Calculated properties

AlP(100)/Cu2ZnGeSe4(001) was studied in r²SCAN+rVV10, where its ideal work of separation (W_sep) equals 1.79 J/m2, its closest atomic contact across the interface equals 2.24 Å and its potential step due to the interface dipole equals 1.29 eV.